{"formula": "Y2PTe", "sg": "#160", "case": "La atom occupying an Y lattice site (La_Y) (3-fold site), 1 out of 14", "xc": "PBEsol", "substitution energy [eV]": 0.21}
{"formula": "C12H12AgCuN3O7", "sg": "#2", "xc": "r2SCAN+rVV10", "electrons per atom (filled shells, O 2p)": 4.6, "band centre from the valence band top (filled shells, O 2p) [eV]": -4.19, "electrons per atom (filled shells, N 2p)": 3.0, "band centre from the valence band top (filled shells, N 2p) [eV]": -5.33, "electrons per atom (filled shells, H 1s)": 0.6, "band centre from the valence band top (filled shells, H 1s) [eV]": -5.19}